DFT-r2SCAN predicts that MgCm2IrO6 (P2_1/c, no. 14) has a DFT+SOC formation energy of -2.650 eV/atom and a DOS at the Fermi level (SOC included) of 0.18 per eV per atom.